Crystal & Symmetry & Case & Method & Result \\
\hline
CaAgSn3 & I4mm & - & r²SCAN & lowest zone-center optical phonon frequency (negative if imaginary) 19.25 cm⁻¹ \\
TaCu5 & C2/m & - & r²SCAN & R at 589 nm 60.46 %; refractive index at 589 nm 2.556; optical constant k at λ = 589 nm 3.635; refractive index at 193 nm 1.375; optical constant k at λ = 193 nm 1.930 \\
Fm-3m PbS(100) on Pbam PbZrO3(001) & - & - & r²SCAN+rVV10 with HSE06 band edges & valence band lineup (PbS measured from PbZrO3) 1.73 eV; conduction band lineup (PbS measured from PbZrO3) -1.36 eV \\
Cu3 Mg2 O6 Sb1 & R-3c & free holes & HSE06 + spin-orbit coupling & Seebeck coefficient at 300 K and a carrier concentration of 1e+18 cm⁻³ 722 μV K⁻¹; Seebeck coefficient at 300 K and a carrier concentration of 1e+19 cm⁻³ 524 μV K⁻¹; Seebeck coefficient at 300 K and a carrier concentration of 1e+20 cm⁻³ 329 μV K⁻¹; Seebeck coefficient at 300 K and a carrier concentration of 1e+21 cm⁻³ 164 μV K⁻¹ \\
RbSrSb & Pnma & - & r²SCAN + spin-orbit coupling & spin splitting ΔEVB 0.00 meV; valence-band linear Rashba/Dresselhaus spin-splitting coefficient 0.00 eV Å; spin splitting ΔCB 0.00 meV; CB spin-splitting coefficient α 0.00 eV Å \\
Cr1 Fe3 & Immm & - & r²SCAN & average Bader volume of Cr 11.1 Å³; average Bader volume of Fe 12.0 Å³ \\
CaGa2S4 (calcium gallium sulfide) & Fddd & N atom occupying a S lattice site (NS), site 32h at 0.0 0.34 0.5 & r²SCAN with HSE06 band edges & PL band width W(300 K) for electron capture by the 0 state 0.56 eV \\
Sr2Pt2ZnAl & Ibam & - & r²SCAN & (ρλ)_max (worst transport axis) 72.2 ×10⁻¹⁶ Ω m² \\